DFT results

- In1 Th2 in I4/mcm: r²SCAN thorium 6d density of states at the Fermi energy per eV per thorium atom 0.70, thorium 5f density of states at the Fermi energy per eV per thorium atom 0.18, indium 5s density of states at the Fermi energy per eV per indium atom 0.048, indium 5p density of states at the Fermi energy per eV per indium atom 0.42
- P1 Pd2 Sr8 in C2/m: r²SCAN+rVV10 strontium 4d density of states at the Fermi energy per eV per strontium atom 0.71, palladium 4d density of states at the Fermi energy per eV per palladium atom 0.060, phosphorus 3p density of states at the Fermi energy per eV per phosphorus atom 0.24
- Bi1 In8 in I4/mmm: r²SCAN indium 5s density of states at the Fermi energy per eV per indium atom 0.12, indium 5p density of states at the Fermi energy per eV per indium atom 0.31, bismuth 6s density of states at the Fermi energy per eV per bismuth atom 0.062, bismuth 6p density of states at the Fermi energy per eV per bismuth atom 0.45
- Hf in Fmm2: r²SCAN hafnium 5d density of states at the Fermi energy per eV per hafnium atom 1.05
- Ir1 P2 Ru1 Sr1 in I-4m2: r²SCAN strontium 4d density of states at the Fermi energy per eV per strontium atom 0.34, ruthenium 4d density of states at the Fermi energy per eV per ruthenium atom 0.32, iridium 5d density of states at the Fermi energy per eV per iridium atom 0.20, phosphorus 3p density of states at the Fermi energy per eV per phosphorus atom 0.19
- Ta2NbMo in F-43m: r²SCAN tantalum 5d density of states at the Fermi energy per eV per tantalum atom 0.97, niobium 4d density of states at the Fermi energy per eV per niobium atom 0.81, molybdenum 4d density of states at the Fermi energy per eV per molybdenum atom 0.77
- MgZn2-type ThMn<sub>2</sub>: r²SCAN thorium 6d density of states at the Fermi energy per eV per thorium atom 0.77, thorium 5f density of states at the Fermi energy per eV per thorium atom 0.38, manganese 3d density of states at the Fermi energy per eV per manganese atom 0.52
- Sc2Cr4Si5 in Ibam: r²SCAN scandium 3d density of states at the Fermi energy per eV per scandium atom 0.43, chromium 3d density of states at the Fermi energy per eV per chromium atom 0.95, silicon 3p density of states at the Fermi energy per eV per silicon atom 0.12
- Rh5 Si2 Y1 in Immm: r²SCAN yttrium 4d density of states at the Fermi energy per eV per yttrium atom 0.32, rhodium 4d density of states at the Fermi energy per eV per rhodium atom 0.65, silicon 3p density of states at the Fermi energy per eV per silicon atom 0.20
- Sr2Au6Zn3 in R-3c: r²SCAN strontium 4d density of states at the Fermi energy per eV per strontium atom 0.41, gold 5d density of states at the Fermi energy per eV per gold atom 0.052, zinc 3d density of states at the Fermi energy per eV per zinc atom 0.007
- In1 Rh1 Zr2 in P4/mmm: r²SCAN zirconium 4d density of states at the Fermi energy per eV per zirconium atom 1.00, rhodium 4d density of states at the Fermi energy per eV per rhodium atom 0.49, indium 5s density of states at the Fermi energy per eV per indium atom 0.025, indium 5p density of states at the Fermi energy per eV per indium atom 0.22
- B4 Cr1 Mo3 in Imm2: r²SCAN molybdenum 4d density of states at the Fermi energy per eV per molybdenum atom 0.44, chromium 3d density of states at the Fermi energy per eV per chromium atom 0.92, boron 2p density of states at the Fermi energy per eV per boron atom 0.067
- Au6 Cr1 Cu1 in P4/mmm: r²SCAN chromium 3d density of states at the Fermi energy per eV per chromium atom 0.25, copper 3d density of states at the Fermi energy per eV per copper atom 0.047, gold 5d density of states at the Fermi energy per eV per gold atom 0.095
- Fe2 In3 Y12 in I4/mmm: r²SCAN yttrium 4d density of states at the Fermi energy per eV per yttrium atom 0.52, iron 3d density of states at the Fermi energy per eV per iron atom 0.28, indium 5s density of states at the Fermi energy per eV per indium atom 0.009, indium 5p density of states at the Fermi energy per eV per indium atom 0.15
- Rh9 Si2 Y3 Zr3 in P-62m: r²SCAN yttrium 4d density of states at the Fermi energy per eV per yttrium atom 0.23, zirconium 4d density of states at the Fermi energy per eV per zirconium atom 0.23, rhodium 4d density of states at the Fermi energy per eV per rhodium atom 0.21, silicon 3p density of states at the Fermi energy per eV per silicon atom 0.19
- Ca4 In5 Mg1 in P4/mmm: r²SCAN calcium 3d density of states at the Fermi energy per eV per calcium atom 0.32, indium 5s density of states at the Fermi energy per eV per indium atom 0.051, indium 5p density of states at the Fermi energy per eV per indium atom 0.48